Computed values

Task: estimate the HSE06 result for MgCm$_{2}$VO$_{6}$ (space group C2/m).
Answer: largest absolute local magnetic moment on Cm (within atomic spheres) 6.44 Bohr magnetons and maximum absolute site-projected moment within V spheres 0.78 Bohr magnetons